DFT results

r2SCAN meta-GGA gives TlV4O10 (C2/m) a density of 4.65 g/cm³, an energy above competing phases of 2 meV/atom, a cohesive energy of 5.68 eV/atom and a states at Fermi level of 0.14 per eV per atom.
r2SCAN+U gives Fe2(SO4)2F3 (P-1) an energy of formation of -1.69 eV/atom.
r2SCAN+rVV10 predicts that Mn3Br2Cl5 (P-1) has a density of 3.49 g/cm³, an energy above competing phases of 19 meV/atom and a cohesive energy of 3.41 eV/atom.
r2SCAN+U gives manganese(III) arsenate (P21/c) a density of 5.45 g/cm³.